RbBH4 (F-43m) (gap: HSE06) was studied in the Bethe-Salpeter equation (on r2SCAN's bands), where its Bethe-Salpeter binding energy E_b of the first singlet exciton equals 1.723 eV, its energy offset ΔE of the lowest optically bright exciton from the lowest singlet state equals 0.000 meV, its energy of the first non-dark singlet exciton relative to the lowest singlet equals 0.000 meV, its total oscillator strength density of the lowest-lying bright exciton equals 8.58 per nm³ and its oscillator strength of the first bright exciton along its strongest polarization direction equals 8.6 per nm³.
KClO4·H2O (P1) was studied in the Bethe-Salpeter equation (on r2SCAN's bands), where its Bethe-Salpeter binding energy E_b of the first singlet exciton equals 2.530 eV, its energy offset ΔE of the lowest optically bright exciton from the lowest singlet state equals 1113 meV, its total oscillator strength density of the lowest-lying bright exciton equals 0.69 per nm³, its oscillator strength of the first bright exciton along its strongest polarization direction equals 2.1 per nm³ and its exciton singlet–triplet splitting equals 717.8 meV.
Within the Bethe-Salpeter equation (on r2SCAN's bands), Rb2SiAs2F12 (R-3) (gap: G0W0) is found to have a Bethe-Salpeter binding energy E_b of the first singlet exciton of 2.829 eV, an energy offset ΔE of the lowest optically bright exciton from the lowest singlet state of 24 meV, an energy of the first non-dark singlet exciton relative to the lowest singlet of 24 meV, a total oscillator strength density of the lowest-lying bright exciton of 2.68 per nm³, an oscillator strength of the first bright exciton along its strongest polarization direction of 4.0 per nm³ and an exciton singlet–triplet splitting of 1956.9 meV.
rubidium palladium carbide (Rb2PdC2) (P-3m1) was studied in the Bethe-Salpeter equation (on r2SCAN's bands), where its Bethe-Salpeter binding energy E_b of the first singlet exciton equals 0.463 eV, its energy offset ΔE of the lowest optically bright exciton from the lowest singlet state equals 55 meV, its energy of the first non-dark singlet exciton relative to the lowest singlet equals 0.000 meV, its total oscillator strength density of the lowest-lying bright exciton equals 4.49 per nm³, its oscillator strength of the first bright exciton along its strongest polarization direction equals 13.5 per nm³ and its exciton singlet–triplet splitting equals 151.6 meV.
Within the Bethe-Salpeter equation (on r2SCAN's bands), Na3GeS3 (R-3) is found to have a Bethe-Salpeter binding energy E_b of the first singlet exciton of 0.593 eV, an energy offset ΔE of the lowest optically bright exciton from the lowest singlet state of 0.000 meV, a total oscillator strength density of the lowest-lying bright exciton of 1.42 per nm³, an oscillator strength of the first bright exciton along its strongest polarization direction of 4.3 per nm³ and an exciton singlet–triplet splitting of 332.0 meV.
Within the Bethe-Salpeter equation (on r2SCAN's bands), NaBa2IO6 (Fm-3m) is found to have a Bethe-Salpeter binding energy E_b of the first singlet exciton of 0.933 eV, an energy offset ΔE of the lowest optically bright exciton from the lowest singlet state of 812 meV and an exciton singlet–triplet splitting of 305.6 meV.
cesium calcium osmium hydride (Cs2CaOsH6) (Fm-3m) was studied in the Bethe-Salpeter equation (on r2SCAN's bands), where its Bethe-Salpeter binding energy E_b of the first singlet exciton equals 0.823 eV, its energy offset ΔE of the lowest optically bright exciton from the lowest singlet state equals 547 meV and its exciton singlet–triplet splitting equals 198.7 meV.
Cd(OH)2 (Fdd2) was studied in the Bethe-Salpeter equation (on r2SCAN's bands), where its Bethe-Salpeter binding energy E_b of the first singlet exciton equals 0.581 eV, its energy offset ΔE of the lowest optically bright exciton from the lowest singlet state equals 0.000 meV, its total oscillator strength density of the lowest-lying bright exciton equals 0.31 per nm³, its oscillator strength of the first bright exciton along its strongest polarization direction equals 0.9 per nm³ and its exciton singlet–triplet splitting equals 100.1 meV.
Within the Bethe-Salpeter equation (on r2SCAN's bands), InPS4 (I-4) is found to have a Bethe-Salpeter binding energy E_b of the first singlet exciton of 0.276 eV, an energy offset ΔE of the lowest optically bright exciton from the lowest singlet state of 42 meV, a total oscillator strength density of the lowest-lying bright exciton of 0.92 per nm³ and an oscillator strength of the first bright exciton along its strongest polarization direction of 2.8 per nm³.
Within the Bethe-Salpeter equation (on r2SCAN's bands), SrBe2(PO4)2 (P-3) (gap: HSE06) is found to have a Bethe-Salpeter binding energy E_b of the first singlet exciton of 1.160 eV, an energy offset ΔE of the lowest optically bright exciton from the lowest singlet state of 0.000 meV, a total oscillator strength density of the lowest-lying bright exciton of 0.20 per nm³, an oscillator strength of the first bright exciton along its strongest polarization direction of 0.3 per nm³ and an exciton singlet–triplet splitting of 169.9 meV.
magnesium mercury tantalum oxide (Mg7HgTa4O18) (P3) (gap: G0W0) was studied in the Bethe-Salpeter equation (on r2SCAN's bands), where its Bethe-Salpeter binding energy E_b of the first singlet exciton equals 1.007 eV, its energy offset ΔE of the lowest optically bright exciton from the lowest singlet state equals 0.000 meV, its energy of the first non-dark singlet exciton relative to the lowest singlet equals 0.000 meV, its total oscillator strength density of the lowest-lying bright exciton equals 0.50 per nm³, its oscillator strength of the first bright exciton along its strongest polarization direction equals 0.8 per nm³ and its exciton singlet–triplet splitting equals 312.2 meV.
elpasolite Cs2KYF6 was studied in the Bethe-Salpeter equation (on r2SCAN's bands), where its Bethe-Salpeter binding energy E_b of the first singlet exciton equals 1.659 eV, its energy offset ΔE of the lowest optically bright exciton from the lowest singlet state equals 81 meV, its total oscillator strength density of the lowest-lying bright exciton equals 0.65 per nm³ and its exciton singlet–triplet splitting equals 280.1 meV.
trigonal YOF was studied in the Bethe-Salpeter equation (on r2SCAN's bands), where its Bethe-Salpeter binding energy E_b of the first singlet exciton equals 1.252 eV, its energy offset ΔE of the lowest optically bright exciton from the lowest singlet state equals 329 meV, its total oscillator strength density of the lowest-lying bright exciton equals 0.17 per nm³ and its exciton singlet–triplet splitting equals 86.3 meV.
Within the Bethe-Salpeter equation (on r2SCAN's bands), Sb2OF4 (Imm2) is found to have a Bethe-Salpeter binding energy E_b of the first singlet exciton of 1.586 eV, an energy offset ΔE of the lowest optically bright exciton from the lowest singlet state of 0.000 meV, a total oscillator strength density of the lowest-lying bright exciton of 0.17 per nm³, an oscillator strength of the first bright exciton along its strongest polarization direction of 0.5 per nm³ and an exciton singlet–triplet splitting of 1276.9 meV.
Rb2GeS3 (C2/m) was studied in the Bethe-Salpeter equation (on r2SCAN's bands), where its Bethe-Salpeter binding energy E_b of the first singlet exciton equals 1.226 eV, its energy offset ΔE of the lowest optically bright exciton from the lowest singlet state equals 703 meV, its energy of the first non-dark singlet exciton relative to the lowest singlet equals 402 meV, its total oscillator strength density of the lowest-lying bright exciton equals 0.32 per nm³, its oscillator strength of the first bright exciton along its strongest polarization direction equals 1.0 per nm³ and its exciton singlet–triplet splitting equals 206.9 meV.
rubidium mercury chromium oxide (RbHgCrO4) (C2/m) was studied in the Bethe-Salpeter equation (on r2SCAN's bands), where its Bethe-Salpeter binding energy E_b of the first singlet exciton equals 1.576 eV, its energy offset ΔE of the lowest optically bright exciton from the lowest singlet state equals 564 meV, its energy of the first non-dark singlet exciton relative to the lowest singlet equals 91 meV, its total oscillator strength density of the lowest-lying bright exciton equals 0.16 per nm³, its oscillator strength of the first bright exciton along its strongest polarization direction equals 0.5 per nm³ and its exciton singlet–triplet splitting equals 374.5 meV.
K2Zn(N3)4 (I-42m) (gap: G0W0) was studied in the Bethe-Salpeter equation (on r2SCAN's bands), where its Bethe-Salpeter binding energy E_b of the first singlet exciton equals 2.892 eV, its energy offset ΔE of the lowest optically bright exciton from the lowest singlet state equals 1834 meV, its energy of the first non-dark singlet exciton relative to the lowest singlet equals 376 meV, its total oscillator strength density of the lowest-lying bright exciton equals 0.68 per nm³, its oscillator strength of the first bright exciton along its strongest polarization direction equals 1.0 per nm³ and its exciton singlet–triplet splitting equals 969.9 meV.
cotunnite (PbCl2) (Pnma) was studied in the Bethe-Salpeter equation (on r2SCAN's bands), where its Bethe-Salpeter binding energy E_b of the first singlet exciton equals 0.432 eV, its energy offset ΔE of the lowest optically bright exciton from the lowest singlet state equals 0.000 meV, its total oscillator strength density of the lowest-lying bright exciton equals 0.27 per nm³, its oscillator strength of the first bright exciton along its strongest polarization direction equals 0.8 per nm³ and its exciton singlet–triplet splitting equals 302.6 meV.
Within the Bethe-Salpeter equation (on r2SCAN's bands), potassium indium aluminum fluoride (K2In2Al3F13) (C2/m) is found to have a Bethe-Salpeter binding energy E_b of the first singlet exciton of 1.083 eV, an energy offset ΔE of the lowest optically bright exciton from the lowest singlet state of 0.000 meV, an energy of the first non-dark singlet exciton relative to the lowest singlet of 0.000 meV, a total oscillator strength density of the lowest-lying bright exciton of 3.48 per nm³, an oscillator strength of the first bright exciton along its strongest polarization direction of 10.4 per nm³ and an exciton singlet–triplet splitting of 596.9 meV.
Sn2OF2 (C2/m) was studied in the Bethe-Salpeter equation (on r2SCAN's bands), where its Bethe-Salpeter binding energy E_b of the first singlet exciton equals 0.381 eV, its energy offset ΔE of the lowest optically bright exciton from the lowest singlet state equals 2 meV, its energy of the first non-dark singlet exciton relative to the lowest singlet equals 2 meV, its total oscillator strength density of the lowest-lying bright exciton equals 2.62 per nm³ and its oscillator strength of the first bright exciton along its strongest polarization direction equals 7.8 per nm³.
Within the Bethe-Salpeter equation (on r2SCAN's bands), InF3·3H2O (Pc) is found to have a Bethe-Salpeter binding energy E_b of the first singlet exciton of 1.376 eV, an energy offset ΔE of the lowest optically bright exciton from the lowest singlet state of 0.000 meV, an energy of the first non-dark singlet exciton relative to the lowest singlet of 0.000 meV, a total oscillator strength density of the lowest-lying bright exciton of 0.14 per nm³, an oscillator strength of the first bright exciton along its strongest polarization direction of 0.4 per nm³ and an exciton singlet–triplet splitting of 387.5 meV.
Within the Bethe-Salpeter equation (on r2SCAN's bands), ScSCl (Pmmn) is found to have a Bethe-Salpeter binding energy E_b of the first singlet exciton of 0.361 eV, an energy offset ΔE of the lowest optically bright exciton from the lowest singlet state of 234 meV, a total oscillator strength density of the lowest-lying bright exciton of 1.14 per nm³, an oscillator strength of the first bright exciton along its strongest polarization direction of 3.4 per nm³ and an exciton singlet–triplet splitting of 50.4 meV.
sodium mercury aluminum bromide (NaHg2AlBr6) (P1) (gap: HSE06) was studied in the Bethe-Salpeter equation (on r2SCAN's bands), where its Bethe-Salpeter binding energy E_b of the first singlet exciton equals 1.095 eV, its energy offset ΔE of the lowest optically bright exciton from the lowest singlet state equals 0.000 meV, its energy of the first non-dark singlet exciton relative to the lowest singlet equals 0.000 meV, its total oscillator strength density of the lowest-lying bright exciton equals 0.17 per nm³, its oscillator strength of the first bright exciton along its strongest polarization direction equals 0.5 per nm³ and its exciton singlet–triplet splitting equals 572.6 meV.
LiPHF5 (P-1) (gap: G0W0) was studied in the Bethe-Salpeter equation (on r2SCAN's bands), where its Bethe-Salpeter binding energy E_b of the first singlet exciton equals 3.126 eV, its total oscillator strength density of the lowest-lying bright exciton equals 3.05 per nm³, its oscillator strength of the first bright exciton along its strongest polarization direction equals 9.2 per nm³ and its exciton singlet–triplet splitting equals 1052.6 meV.
sodium lutetium indium oxide (Na2LuInO4) (R-3m) was studied in the Bethe-Salpeter equation (on r2SCAN's bands), where its Bethe-Salpeter binding energy E_b of the first singlet exciton equals 0.317 eV, its energy offset ΔE of the lowest optically bright exciton from the lowest singlet state equals 296 meV and its exciton singlet–triplet splitting equals 1.5 meV.
K2TiO3 (Cmc21) (gap: G0W0) was studied in the Bethe-Salpeter equation (on r2SCAN's bands), where its Bethe-Salpeter binding energy E_b of the first singlet exciton equals 2.307 eV, its energy of the first non-dark singlet exciton relative to the lowest singlet equals 0.000 meV and its exciton singlet–triplet splitting equals 193.0 meV.
Within the Bethe-Salpeter equation (on r2SCAN's bands), potassium aluminum oxide (KAlO2) (P41212) (gap: G0W0) is found to have a Bethe-Salpeter binding energy E_b of the first singlet exciton of 0.842 eV, an energy of the first non-dark singlet exciton relative to the lowest singlet of 150 meV and an exciton singlet–triplet splitting of 112.8 meV.
RbWOCl5 (P1) was studied in the Bethe-Salpeter equation (on r2SCAN's bands), where its Bethe-Salpeter binding energy E_b of the first singlet exciton equals 1.586 eV, its energy offset ΔE of the lowest optically bright exciton from the lowest singlet state equals 644 meV, its total oscillator strength density of the lowest-lying bright exciton equals 0.20 per nm³ and its exciton singlet–triplet splitting equals 102.3 meV.
Sr2SiSe4 (Ama2) was studied in the Bethe-Salpeter equation (on r2SCAN's bands), where its Bethe-Salpeter binding energy E_b of the first singlet exciton equals 0.256 eV and its energy of the first non-dark singlet exciton relative to the lowest singlet equals 74 meV.
Within the Bethe-Salpeter equation (on r2SCAN's bands), scheelite-type PbWO4 is found to have a Bethe-Salpeter binding energy E_b of the first singlet exciton of 0.612 eV, an energy offset ΔE of the lowest optically bright exciton from the lowest singlet state of 0.000 meV, a total oscillator strength density of the lowest-lying bright exciton of 5.72 per nm³, an oscillator strength of the first bright exciton along its strongest polarization direction of 8.6 per nm³ and an exciton singlet–triplet splitting of 172.8 meV.
cotunnite-type CaH2 (Pnma) was studied in the Bethe-Salpeter equation (on r2SCAN's bands), where its Bethe-Salpeter binding energy E_b of the first singlet exciton equals 0.765 eV, its energy offset ΔE of the lowest optically bright exciton from the lowest singlet state equals 0.000 meV, its energy of the first non-dark singlet exciton relative to the lowest singlet equals 0.000 meV, its total oscillator strength density of the lowest-lying bright exciton equals 8.00 per nm³, its oscillator strength of the first bright exciton along its strongest polarization direction equals 24.0 per nm³ and its exciton singlet–triplet splitting equals 178.0 meV.
Within the Bethe-Salpeter equation (on r2SCAN's bands), cubic perovskite RbCaF3 is found to have a Bethe-Salpeter binding energy E_b of the first singlet exciton of 1.433 eV, an energy offset ΔE of the lowest optically bright exciton from the lowest singlet state of 0.000 meV, an energy of the first non-dark singlet exciton relative to the lowest singlet of 0.000 meV, a total oscillator strength density of the lowest-lying bright exciton of 11.47 per nm³, an oscillator strength of the first bright exciton along its strongest polarization direction of 11.5 per nm³ and an exciton singlet–triplet splitting of 231.5 meV.